compound, symmetry, system, method, remark, donor ionisation energy E_C − E_D calculated with HSE06 [eV], deepest defect transition level measured from the nearer of the VBM and CBM (HSE06) [eV]
monoclinic CdZn₂S₃, "Cc, monoclinic", aluminum replacing cadmium (Al_Cd), a hydrogen-like model (on r²SCAN's band mass), a hydrogen-like estimate, 0.03, 0.03